Ti₆GaC (R3̄)
functional: rev-vdW-DF2
average DOS within approximately ±0.2 eV of the Fermi level: 1.053 states/eV per atom

YNi₂B₂C (I4/mmm), +2.4% (100) biaxial strain, out-of-plane dimension fixed
functional: r2SCAN+rVV10
average DOS within approximately ±0.2 eV of the Fermi level: 0.531 states/eV per atom

NbCr3C4 (Pm-3m)
functional: DFT-r2SCAN
average DOS within approximately ±0.2 eV of the Fermi level: 0.536 states/eV per atom
spin polarization near EF: 80.35 %
largest on-site spin moment: 2.174 μB

Au₅Ag (Cmmm), uniaxially strained by +0.5% along [010]
functional: DFT-r2SCAN
average DOS within approximately ±0.2 eV of the Fermi level: 0.266 states/eV per atom
strain energy per atom: 0.044 meV/atom
stress along the uniaxial loading direction (positive for tension): 0.250 GPa